According to r²SCAN+rVV10, a-(TiO₂)₀.₉₀₁(Bi₂O₃)₀.₀₉₉ (remark: a learned potential made the glass) has a mean Z*_Bi of 4.76 e, a mean Z*_O of -2.73 e and a mean Z*_Ti of 5.31 e.

According to PBEsol, ordered Ga₀.₂₅In₀.₇₅As (#10) (pressure: 3 GPa) (remark: without LO-TO splitting) has a highest Γ-point phonon frequency of 204 cm-1.

At the r2SCAN level, the 193Ir Mössbauer spectrum of Ba6IrGa (Pm) shows a δ(Ir) relative to metallic Ir of 1.70 mm/s.

According to r²SCAN+U, PbAc2CoO6 (P21/c) has a CBM effective mass of 0.52 m_e.

At the r2SCAN level, Ti₃MoSi₂ (#42) (under uniaxial strain of +2% in the [010] direction) shows a longest center-to-vertex distance in the Ti coordination polyhedron of 3.278 Å and an average lateral strain of -0.452 %.

According to r2SCAN, CaAg8 (I4/mmm) has a ⟨q_Bader⟩(Ca) of 1.37 e and a ⟨q_Bader⟩(Ag) of -0.17 e.

At the r²SCAN+rVV10 level, Al₃PS₆ (#157) shows a magnetic moment of 0.00 μ_B/atom.

At the r²SCAN+U+rVV10 level, Fr2VI6 (R-3m) shows a CIELAB lightness L* of 44, an a* coordinate in CIELAB color space of -7, a b* (CIELAB color) of -6 and a C* (CIELAB color) of 9.

At the r²SCAN+rVV10 level, Ag₃Cr(NH₃)₆(CN)₆·2H₂O (#2) shows a stiffness coefficient c24 of -2.8 GPa, a stiffness coefficient c25 of -0.1 GPa, a stiffness coefficient c26 of -1.4 GPa, a stiffness coefficient c34 of -9.1 GPa, a stiffness coefficient c35 of 0.8 GPa and a stiffness coefficient c36 of -0.8 GPa.

According to r2SCAN, PuIrH3 (P-1) has a calculated Eg (direct) of 0.19 eV and a calculated band gap with SOC of 0.00 eV.

At the r²SCAN with spin–orbit coupling level, free carriers (electrons) in AgCu₃In₄Te₈ (#1) (remark: The undoped crystal's own electrons and holes change the coefficient by 10 μV/K or more up to 10¹⁸ per cm³ at 600 K and up to 10¹⁸ at 900 K, and the second set's often at heavier doping and lower temperature too. Those values hang on the gap, and on giving electrons and holes the same relaxation time. r2SCAN usually makes a gap too narrow. HSE06 gives these bands a gap of 0.75 eV) shows a maximum PF/τ at 300 K of 3.8 ×10¹⁰ W/(m K² s), a maximum PF/τ at 600 K of 14 ×10¹⁰ W/(m K² s) and a maximum PF/τ at 900 K of 25 ×10¹⁰ W/(m K² s).

According to r2SCAN, Rh₄Zn₃Sn (#166) has a Rh 4d PDOS at EF (states/eV/Rh atom) of 0.46, a Zn 3d PDOS at EF (states/eV/Zn atom) of 0.012, a Sn 5s PDOS at EF (states/eV/Sn atom) of 0.030 and a Sn 5p PDOS at EF (states/eV/Sn atom) of 0.14.

At the r2SCAN level, MgTa₂O₅ (#5) shows a mass density of 8.61 g/cm3, a decomposition energy ΔEd (compound minus competing phases) of 14 meV atom⁻¹ and a cohesive energy per atom of 6.94 eV per atom.

According to r2SCAN, Sr₃Pd₆Sn₂ (#229) has a main component Vzz of the EFG tensor at Sr of 8.72 ×10²¹ V/m², an EFG asymmetry parameter η at the Sr site of 0.00, a magnitude of CQ(Sr) of 64.3 MHz, a highest NQR transition frequency for Sr of 10.7 MHz, a main component Vzz of the EFG tensor at Pd of 7.57 ×10²¹ V/m² and an EFG asymmetry parameter η at the Pd site of 0.86.

According to r²SCAN+rVV10, Ta₄CoAs (#125) has an E_f of -0.45 eV per atom.

At the r²SCAN with HSE06 band edges level, interstitial In (Inᵢ) in SrIn₂O₄ (#62) (remark: further charges may be stable) shows a (3+/+) charge transition level above the VBM of 2.68 eV and a (3+/+) charge transition level below the CBM of 0.78 eV.

At the MACE-MPA-0 (machine-learned potential) level, the (001) surface of MgCu4P2 (P42/mnm) (3.7 Å film) shows a surface energy of 0.70 J/m2.

According to PBEsol, the (112̄0) ordered Ga₀.₇₅Al₀.₂₅P₀.₅Sb₀.₅ surface (#160) (t_film = 6.1 Å) has a WF of 4.99 eV.

At the r²SCAN+rVV10 level, LaSbSe (#129) shows a 450 nm reflectance of 28 %, a 550 nm reflectance of 32 %, a 633 nm reflectance of 38 % and a 650 nm reflectance of 43 %.

According to HSE06, Ba₂SrY₂Cu₂PtO₁₀ (#12) has a phonon mean free path at which the normalized cumulative κL reaches 0.5 (BTE with HSE06, T = 300 K) of 17.6 nm and a fractional four-phonon scattering rate Γ4/Γ_tot of heat-carrying phonons at 300 K from the HSE06 Boltzmann transport equation (BTE) of 8.6 %.

At the r2SCAN level, MgSnSe2 (R-3m) shows a shear elastic modulus of 31.5 GPa, a Young's modulus of elasticity of 80.2 GPa, a Poisson's ratio σ of 0.27, a mass density of 5.16 g/cm3, a modulus of hydrostatic compression of 59.2 GPa and a universal anisotropy index A^U of 0.33.

At the r2SCAN level, the (101̄) LuTa₃O₉ surface (#11) (Lu-terminated, with 2 O beneath, from the bulk band edges) shows a CBM depth below vacuum of 2.57 eV.

At the r²SCAN+U level, MgGaCrO₄ (#91) shows a hole effective mass in the ab plane of 23 m_e and a hole effective mass along the c axis of 27 m_e.

According to HSE06 with spin–orbit coupling, electrons in Zr2ON2 (P1) has a 300 K Seebeck coefficient when doped to 1e+18 carriers per cubic centimeter of -443 uV/K, a 300 K Seebeck coefficient when doped to 1e+19 carriers per cubic centimeter of -249 uV/K, a 300 K Seebeck coefficient when doped to 1e+20 carriers per cubic centimeter of -89 uV/K and a 300 K Seebeck coefficient when doped to 1e+21 carriers per cubic centimeter of -20 uV/K.

According to r²SCAN+U, Mo₃O₄(PO₄)₃ (#2) has a magnetization of 0.039 T.

At the r²SCAN+rVV10 level, C₂₅H₃₄O₃ (#1) shows a stiffness coefficient c45 of -2.5 GPa, a stiffness coefficient c46 of 1.4 GPa and a stiffness coefficient c56 of -1.2 GPa.

At the r2SCAN level, V4Re (R-3m) shows a V 3d PDOS at EF (states/eV/V atom) of 1.14 and a Re 5d PDOS at EF (states/eV/Re atom) of 0.30.

At the r2SCAN level, FrPaO₃ (#221) shows a formation energy relative to the convex hull of 0.0 meV atom⁻¹, a mass density of 9.41 g/cm3 and a formation energy E_f calculated with spin–orbit coupling (SOC) of -3.227 eV per atom.

At the r2SCAN level, MgRuSb (#216) shows a calculated band gap Eg of 0.00 eV.

According to DD-RSH-CAM, a Cu-on-Ta antisite defect (Cu(Ta)) in Tl₃Cu₃Ta₂S₈ (#5) has a (3−/4−) charge transition level above the VBM of 2.51 eV and a (3−/4−) charge transition level below the CBM of 0.59 eV.

According to r2SCAN, WBO₃ (#15) has a magnetic moment of 0.00 μ_B/atom.

According to LDA, KMgAgTe2 (I-4m2) has an E_f of -0.75 eV per atom.